With PET-OMAD-S (machine-learned potential), we obtain for In3Pd2 [No. 164] a second-order elastic constant C44 of 35.05 GPa, a ν_VRH of 0.338, a longitudinal sound velocity v_l (polycrystalline) of 3.994 km/s, a speed of sound (shear waves, polycrystal) of 1.977 km/s and a θ_D^el of 244.9 K. Calculations on Si3Ge [No. 115] with GFN1-xTB (tight binding) yield a second-order elastic constant C44 of 51.81 GPa, a ν_VRH of 0.276, a Vickers hardness (empirical model) of 6.432 GPa, a longitudinal sound velocity v_l (polycrystalline) of 6.906 km/s, a speed of sound (shear waves, polycrystal) of 3.841 km/s and a θ_D^el of 450.7 K. Calculations on B2 AgLi with DFT (PBEsol) yield a second-order elastic constant C44 of 35.93 GPa and a ν_VRH of 0.374. With PET-OMat-S (machine-learned potential), we obtain for CoPtNi2Cu2 [P3m1] (1 + 1 superlattice) a second-order elastic constant C44 of 59.77 GPa.